First-principles data

r²SCAN predicts that the (112̄0) facet of CaPd₂Al₃ (P6/mmm) (top layer a half-occupied layer of Al, then Ca₃Pd₂Al) has a work function of 3.75 eV.
HSE predicts that K₄MgPtS₄ (Pccm) has a magnetization M of 0.00 μB per atom.
r²SCAN predicts that Au₄InGaSn₂ (Imma) has an Au 5d PDOS at E_F (states/eV/Au atom) of 0.088, an In 5s PDOS at E_F (states/eV/In atom) of 0.14, an In 5p PDOS at E_F (states/eV/In atom) of 0.43, a Ga 4s PDOS at E_F (states/eV/Ga atom) of 0.10, a Ga 4p PDOS at E_F (states/eV/Ga atom) of 0.56 and a Sn 5s PDOS at E_F (states/eV/Sn atom) of 0.096.
QSGW gives Tl₂TiO₃ (Pnma) a minimum direct band gap (QSGW) of 4.28 eV.